ZnAs2 (P21/c), electrons by HSE06 + spin-orbit coupling => maximum PF/τ at 300 K 8.8 ×10¹⁰ W/(m K² s), maximum PF/τ at 600 K 25 ×10¹⁰ W/(m K² s), maximum PF/τ at 900 K 43 ×10¹⁰ W/(m K² s)
Sr₅Mo₂N₇ (strontium molybdenum nitride) (P1̄), electron carriers by HSE06 + spin-orbit coupling => maximum PF/τ at 300 K 8.5 ×10¹⁰ W/(m K² s), maximum PF/τ at 600 K 15 ×10¹⁰ W/(m K² s), maximum PF/τ at 900 K 18 ×10¹⁰ W/(m K² s)
Ag3MoO3F3 (R3), electrons by HSE06 + spin-orbit coupling => maximum PF/τ at 300 K 12 ×10¹⁰ W/(m K² s), maximum PF/τ at 600 K 22 ×10¹⁰ W/(m K² s), maximum PF/τ at 900 K 29 ×10¹⁰ W/(m K² s)
CuAlGeS₄ (I4̄), electron carriers by HSE06 + spin-orbit coupling => maximum PF/τ at 300 K 8.0 ×10¹⁰ W/(m K² s), maximum PF/τ at 600 K 24 ×10¹⁰ W/(m K² s), maximum PF/τ at 900 K 37 ×10¹⁰ W/(m K² s)
BaSr₄O₅ (barium strontium oxide) (C2/m), free holes by HSE06 + spin-orbit coupling => maximum PF/τ at 300 K 20 ×10¹⁰ W/(m K² s), maximum PF/τ at 600 K 27 ×10¹⁰ W/(m K² s), maximum PF/τ at 900 K 27 ×10¹⁰ W/(m K² s)
Lu3TaO7 (P-1), holes by r2SCAN + spin-orbit coupling => maximum PF/τ at 300 K 7.2 ×10¹⁰ W/(m K² s), maximum PF/τ at 600 K 9.2 ×10¹⁰ W/(m K² s), maximum PF/τ at 900 K 9.2 ×10¹⁰ W/(m K² s)
Y₄MgSe₇ (yttrium magnesium selenide) (Cm), electron carriers by r2SCAN + spin-orbit coupling (remark: The undoped crystal's own electrons and holes change the coefficient by 10 μV/K or more up to 10¹⁸ per cm³ at 900 K, and the second set's often at heavier doping and lower temperature too. Those values hang on the gap, and on giving electrons and holes the same relaxation time. r2SCAN usually makes a gap too narrow. HSE06 gives these bands a gap of 1.31 eV) => maximum PF/τ at 300 K 4.6 ×10¹⁰ W/(m K² s), maximum PF/τ at 600 K 10 ×10¹⁰ W/(m K² s), maximum PF/τ at 900 K 15 ×10¹⁰ W/(m K² s)
YbClF (P4/nmm), electrons by HSE06 + spin-orbit coupling => maximum PF/τ at 300 K 3.2 ×10¹⁰ W/(m K² s), maximum PF/τ at 600 K 12 ×10¹⁰ W/(m K² s), maximum PF/τ at 900 K 24 ×10¹⁰ W/(m K² s)
Cu₃NbTe₃S (R3m), free holes by r2SCAN + spin-orbit coupling (remark: The undoped crystal's own electrons and holes change the coefficient by 10 μV/K or more up to 10¹⁸ per cm³ at 900 K, and the second set's often at heavier doping and lower temperature too. Those values hang on the gap, and on giving electrons and holes the same relaxation time. r2SCAN usually makes a gap too narrow. HSE06 gives these bands a gap of 1.39 eV) => maximum PF/τ at 300 K with a Seebeck coefficient of at least 100 μV/K in magnitude 2.5 ×10¹⁰ W/(m K² s), maximum PF/τ at 600 K with a Seebeck coefficient of at least 100 μV/K in magnitude 13 ×10¹⁰ W/(m K² s)
Ba₃SiS₅ (I4/mcm), free holes by HSE06 + spin-orbit coupling => maximum PF/τ at 300 K 8.9 ×10¹⁰ W/(m K² s), maximum PF/τ at 600 K 21 ×10¹⁰ W/(m K² s), maximum PF/τ at 900 K 29 ×10¹⁰ W/(m K² s)
CdO (Pm-3m), electrons by HSE06 + spin-orbit coupling => maximum PF/τ at 300 K 0.52 ×10¹⁰ W/(m K² s), maximum PF/τ at 600 K 1.8 ×10¹⁰ W/(m K² s), maximum PF/τ at 900 K 3.7 ×10¹⁰ W/(m K² s)
langasite-type Sr₃Al₃TaSi₂O₁₄, free holes by r2SCAN + spin-orbit coupling => maximum PF/τ at 300 K 14 ×10¹⁰ W/(m K² s), maximum PF/τ at 600 K 13 ×10¹⁰ W/(m K² s), maximum PF/τ at 900 K 13 ×10¹⁰ W/(m K² s)
ZnGaAlTe3Se (P1), holes by r2SCAN + spin-orbit coupling => maximum PF/τ at 300 K 7.5 ×10¹⁰ W/(m K² s), maximum PF/τ at 600 K 25 ×10¹⁰ W/(m K² s), maximum PF/τ at 900 K 43 ×10¹⁰ W/(m K² s)
BaSr₂Te₃ (barium strontium telluride) (P3̄m1), free holes by r2SCAN + spin-orbit coupling => maximum PF/τ at 300 K 5.7 ×10¹⁰ W/(m K² s), maximum PF/τ at 600 K 14 ×10¹⁰ W/(m K² s)
Zn₃GaB₆PO₁₂ (R3m), free holes by r2SCAN + spin-orbit coupling => maximum PF/τ at 300 K 26 ×10¹⁰ W/(m K² s), maximum PF/τ at 600 K 28 ×10¹⁰ W/(m K² s), maximum PF/τ at 900 K 23 ×10¹⁰ W/(m K² s)
Ca₂MgBiSb (calcium magnesium bismuth antimonide) (Cmc2₁), free holes by r2SCAN + spin-orbit coupling (remark: The undoped crystal's own electrons and holes change the coefficient by 10 μV/K or more up to 10¹⁹ per cm³ at 600 K and up to 10¹⁹ at 900 K, and the second set's often at heavier doping and lower temperature too. Those values hang on the gap, and on giving electrons and holes the same relaxation time. r2SCAN usually makes a gap too narrow. HSE06 gives these bands a gap of 0.35 eV) => maximum PF/τ at 300 K with a Seebeck coefficient of at least 100 μV/K in magnitude 2.0 ×10¹⁰ W/(m K² s), maximum PF/τ at 600 K with a Seebeck coefficient of at least 100 μV/K in magnitude 7.2 ×10¹⁰ W/(m K² s)
CsMo₃Se₃ (cesium molybdenum selenide) (P6₃/m), electron carriers by r2SCAN + spin-orbit coupling (remark: The undoped crystal's own electrons and holes change the coefficient by 10 μV/K or more up to 10²⁰ per cm³ at 300 K, up to 10²⁰ at 600 K and up to 10²¹ at 900 K, and the second set's often at heavier doping and lower temperature too. Those values hang on the gap, and on giving electrons and holes the same relaxation time. r2SCAN usually makes a gap too narrow. HSE06 gives these bands a gap of 0.02 eV) => maximum PF/τ at 600 K 1.0 ×10¹⁰ W/(m K² s), maximum PF/τ at 900 K 1.5 ×10¹⁰ W/(m K² s)
Y₂Hf₂O₅S₂ (I4/mmm), free holes by HSE06 + spin-orbit coupling => maximum PF/τ at 300 K 6.6 ×10¹⁰ W/(m K² s), maximum PF/τ at 600 K 16 ×10¹⁰ W/(m K² s), maximum PF/τ at 900 K 24 ×10¹⁰ W/(m K² s)
AgAlGeO₄ (I4̄), electron carriers by HSE06 + spin-orbit coupling => maximum PF/τ at 300 K 2.7 ×10¹⁰ W/(m K² s), maximum PF/τ at 600 K 7.4 ×10¹⁰ W/(m K² s), maximum PF/τ at 900 K 13 ×10¹⁰ W/(m K² s)
Sb2TeSe2 (R3m), holes by HSE06 + spin-orbit coupling => maximum PF/τ at 300 K 23 ×10¹⁰ W/(m K² s), maximum PF/τ at 600 K 53 ×10¹⁰ W/(m K² s), maximum PF/τ at 900 K 84 ×10¹⁰ W/(m K² s)
ZnGa₂Se₄ (zinc gallium selenide) (P4̄2m), electron carriers by r2SCAN + spin-orbit coupling => maximum PF/τ at 300 K 3.6 ×10¹⁰ W/(m K² s), maximum PF/τ at 600 K 13 ×10¹⁰ W/(m K² s), maximum PF/τ at 900 K 28 ×10¹⁰ W/(m K² s)
beta-silicon nitride, electron carriers by r2SCAN + spin-orbit coupling => maximum PF/τ at 300 K 21 ×10¹⁰ W/(m K² s), maximum PF/τ at 600 K 59 ×10¹⁰ W/(m K² s), maximum PF/τ at 900 K 100 ×10¹⁰ W/(m K² s)
CaB₅O₇F₃ (Cmc2₁), electron carriers by HSE06 + spin-orbit coupling => maximum PF/τ at 300 K 3.4 ×10¹⁰ W/(m K² s), maximum PF/τ at 600 K 8.9 ×10¹⁰ W/(m K² s), maximum PF/τ at 900 K 17 ×10¹⁰ W/(m K² s)
Zn₂Sn₂As₃N (C2), free holes by r2SCAN + spin-orbit coupling (remark: The undoped crystal's own electrons and holes change the coefficient by 10 μV/K or more up to 10¹⁹ per cm³ at 300 K, up to 10²⁰ at 600 K and up to 10²⁰ at 900 K, and the second set's often at heavier doping and lower temperature too. Those values, of which some even have their sign reversed, hang on the gap, and on giving electrons and holes the same relaxation time. r2SCAN usually makes a gap too narrow. HSE06 gives these bands a gap of 0.27 eV) => maximum PF/τ at 300 K with a Seebeck coefficient of at least 100 μV/K in magnitude 6.8 ×10¹⁰ W/(m K² s), maximum PF/τ at 600 K with a Seebeck coefficient of at least 100 μV/K in magnitude 34 ×10¹⁰ W/(m K² s)
Li₂In₂SiS₆ (Cc), electron carriers by r2SCAN + spin-orbit coupling => maximum PF/τ at 300 K 2.6 ×10¹⁰ W/(m K² s), maximum PF/τ at 600 K 7.0 ×10¹⁰ W/(m K² s), maximum PF/τ at 900 K 11 ×10¹⁰ W/(m K² s)
MoCoB (molybdenum cobalt boride) (Pnma), electron carriers by r2SCAN + spin-orbit coupling (remark: The undoped crystal's own electrons and holes change the coefficient by 10 μV/K or more up to 10²¹ per cm³ at 300 K, up to 10²¹ at 600 K and up to 10²¹ at 900 K, and the second set's often at heavier doping and lower temperature too. Those values, of which some even have their sign reversed, hang on the overlap, and on giving electrons and holes the same relaxation time. r2SCAN can close a real gap. HSE06 gives these bands no gap) => maximum PF/τ at 300 K 0.41 ×10¹⁰ W/(m K² s), maximum PF/τ at 600 K 0.49 ×10¹⁰ W/(m K² s), maximum PF/τ at 900 K 0.51 ×10¹⁰ W/(m K² s)
double perovskite Ba₂YSbO₆ (Fm3̄m), free holes by HSE06 + spin-orbit coupling => maximum PF/τ at 300 K 34 ×10¹⁰ W/(m K² s), maximum PF/τ at 600 K 60 ×10¹⁰ W/(m K² s), maximum PF/τ at 900 K 70 ×10¹⁰ W/(m K² s)
LaP₂ (lanthanum diphosphide) (Cc), free holes by HSE06 + spin-orbit coupling => maximum PF/τ at 300 K 2.9 ×10¹⁰ W/(m K² s), maximum PF/τ at 600 K 5.7 ×10¹⁰ W/(m K² s), maximum PF/τ at 900 K 7.4 ×10¹⁰ W/(m K² s)
Al₂AsP (I4̄2d), free holes by r2SCAN + spin-orbit coupling => maximum PF/τ at 300 K with a Seebeck coefficient of at least 100 μV/K in magnitude 15 ×10¹⁰ W/(m K² s)
PbZnF6 (R-3), electrons by HSE06 + spin-orbit coupling => maximum PF/τ at 300 K 3.3 ×10¹⁰ W/(m K² s), maximum PF/τ at 600 K 9.0 ×10¹⁰ W/(m K² s), maximum PF/τ at 900 K 16 ×10¹⁰ W/(m K² s)
Pb₂TiO₄ (lead titanium oxide) (Pnma), free holes by HSE06 + spin-orbit coupling => maximum PF/τ at 300 K 10 ×10¹⁰ W/(m K² s), maximum PF/τ at 600 K 21 ×10¹⁰ W/(m K² s), maximum PF/τ at 900 K 32 ×10¹⁰ W/(m K² s)
elpasolite-type (NH₄)₂NaInF₆, electron carriers by r2SCAN + spin-orbit coupling => maximum PF/τ at 300 K 3.1 ×10¹⁰ W/(m K² s), maximum PF/τ at 600 K 8.6 ×10¹⁰ W/(m K² s), maximum PF/τ at 900 K 15 ×10¹⁰ W/(m K² s)